DFT results

Within r2SCAN meta-GGA, La2Rh4GeP3 in #115 is found to have a Fermi-level density of states of 0.59 per eV per atom. LaTi4Se8 in C2 was studied in r2SCAN, Reuss's bound at 300 K, where its r2SCAN Reuss-averaged bulk modulus at 300 K equals 44.2 GPa. Nd2Cu2Cd in #127 was studied in r2SCAN meta-GGA, where its Fermi-level density of states equals 0.87 per eV per atom. Zr5BC4 in #87 was studied in r2SCAN meta-GGA, where its volume per atom equals 13.4 Å3/atom. Within r2SCAN+rVV10 shifted to the HSE06 gap, C14H20CuN10O8 in #2 is found to have a principal refractive index at 589 nm (30° from a) of 1.52, a n (λ = 589 nm, E at 30° to c) of 1.73 and a refractive index for 589 nm light polarised at an angle of 37° to the b-axis of 1.76. Within r2SCAN meta-GGA, Mg4Rh2Ag in #166 is found to have an elastic tensor component C11 of 144 GPa, an elastic tensor component C12 of 71.4 GPa, an elastic tensor component C13 of 54.4 GPa, an elastic tensor component C33 of 106 GPa, an elastic tensor component C44 of 31.9 GPa and an elastic tensor component C14 of 2.2 GPa. Within r2SCAN shifted to the HSE06 gap, beta-silver gallium oxide is found to have a refractive index along the a axis at 589 nm of 2.19, a real part of the refractive index for E ∥ b at 589 nm of 2.34 and a refractive index nc at 589 nm of 2.26. Within PET-MAD-S 1.6 (machine-learned potential), TiVAl6 in P4/mmm is found to have a volume per atom of 15.0 Å3/atom. CsNa2RhCl6 in #148 (under 4 GPa pressure) was studied in r2SCAN meta-GGA, where its lowest optical phonon frequency at Γ (imaginary shown as negative) equals 55.09 cm^-1, its average ε∞ equals 3.063, its long-wavelength index of refraction (isotropic average) equals 1.750 and its ne − no equals -0.062. Within r2SCAN meta-GGA, Ti2GaSi in #51 is found to have a volume per atom of 15.5 Å3/atom. marcasite-type FeSe2 in Pnnm was studied in HSE06+D3, where its polycrystalline shear modulus G equals 109 GPa, its effective isotropic Young modulus Y equals 254 GPa, its isotropic Poisson's ratio equals 0.160, its single-crystal elastic constant C11 equals 272 GPa, its single-crystal elastic constant C12 equals 37.8 GPa and its single-crystal elastic constant C13 equals 77.3 GPa. Y2Pd3GaGe4 in #115 was studied in r2SCAN meta-GGA, where its mean interband ε″ (800–2500 nm) equals 31. Within r2SCAN+rVV10, amorphous Si69H20N11 at 2.355 g/cm³ (remark: a learned potential made the glass) is found to have a clamped-ion relative permittivity of 12.7 and an ε_static of 15.6. Within HSE06 hybrid DFT, the (10-11) facet of Ba3Mn2IrO9 in #166 (top layer BaO, then Ba, from the bulk band edges) is found to have a CBM depth below vacuum of 2.17 eV. Within r2SCAN meta-GGA, ordered Rb0.5Li0.5OsO4 in #12 is found to have a TCW of -14 K. Within r2SCAN meta-GGA, a neutral Sr-site vacancy (V_Sr) in SrPdIn4 in #63 (Sr-rich) is found to have an unrelaxed defect formation energy of 2.93 eV and a total magnetic moment change ΔM of 0.0 μ_B.